Calculations on the Y-Ag-Zn compound Y2Ag2Zn [P4/mbm] with r2SCAN yield an energy above the ground-state hull of 120 meV per atom, an E_coh of 3.33 eV per atom, a total density of states (TDOS) at EF of 0.93 per eV per atom, an unrenormalised electronic heat capacity coefficient of 11.00 mJ/(mol K²) and a D_calc of 6.66 g/cm3. Calculations on titanium molybdenum gallium carbide (TiMo2GaC2) [P63/mmc] with r2SCAN yield an energy above the ground-state hull of 0.0 meV per atom, an E_coh of 6.16 eV per atom, a total density of states (TDOS) at EF of 0.43 per eV per atom, an unrenormalised electronic heat capacity coefficient of 6.12 mJ/(mol K²) and a D_calc of 7.68 g/cm3. Calculations on titanium tin oxide (TiSnO4) [Pmma] with r2SCAN+U, harmonic yield a r2SCAN+U top-to-bottom frequency ratio of the first phonon gap (1 if gapless) of 1, a zero-point vibrational energy (ZPVE) calculated with r2SCAN+U of 71.6 meV per atom and a vibrational entropy at 298 K (r2SCAN+U) of 106.8 J/(mol K). Calculations on barium zirconium phosphide (BaZrP) [P4/nmm] with r2SCAN+rVV10 yield an energy above the ground-state hull of 101 meV per atom, an E_coh of 4.96 eV per atom, a total density of states (TDOS) at EF of 0.48 per eV per atom, an unrenormalised electronic heat capacity coefficient of 3.42 mJ/(mol K²) and a D_calc of 4.56 g/cm3. Calculations on Mg2BO3F [Pnma] with r2SCAN yield an isochoric molar heat capacity at 50 K of 7.0 J/(mol K), an isochoric molar heat capacity at 100 K of 35.7 J/(mol K), an isochoric molar heat capacity at 200 K of 87.5 J/(mol K), an isochoric molar heat capacity at 298 K of 116.2 J/(mol K), an isochoric molar heat capacity at 600 K of 151.9 J/(mol K) and an isochoric molar heat capacity at 1000 K of 165.2 J/(mol K). With r2SCAN, we obtain for actinium cobalt carbide (AcCoC2) [Amm2] an energy above the ground-state hull of 30 meV per atom, an E_coh of 6.04 eV per atom, a total density of states (TDOS) at EF of 0.30 per eV per atom, an unrenormalised electronic heat capacity coefficient of 2.88 mJ/(mol K²), a D_calc of 8.78 g/cm3 and an E_form (SOC) of -0.169 eV per atom. Calculations on pyrite-type NiP2 with PBEsol+DMFT yield a γel of 1.014 mJ/(mol K²). Calculations on a (10-11) slab of Co-Ni-Al compound CoNi2Al2 [R-3m] (slab thickness = 9.1 Å) with PBEsol+DMFT yield a γel of 19.765 mJ/(mol K²).